{"formula": "triclinic TiV3O8 (titanium vanadium oxide)", "sg": "P1", "xc": "r2SCAN+U", "valence band effective density of states Nv at 300 K [per cm³]": 1.5e+20, "ΔE to next VB (same spin) [eV]": 0.05, "absolute energy difference between the majority- and minority-spin VBMs [eV]": 2.18}